Computed values

Formula & Symmetry & Functional & Result \\
\hline
cubic MnFe & #221 & OFR2 & unit cell volume (Z = 1) 21.54 Å³ \\
La2YC3O9F3 & Amm2 & r²SCAN-L & unit cell volume 427.9 Å³; number of formula units Z 2 \\
1T-Sc2CCl2 & - & rev-vdW-DF2 & unit cell volume (Z = 1) 89.34 Å³ \\
rhombohedral In2B3N3As2 & #160 & rVV10 & unit cell volume (hexagonal axes, Z = 3) 406.2 Å³; volume per atom 13.54 Å³ \\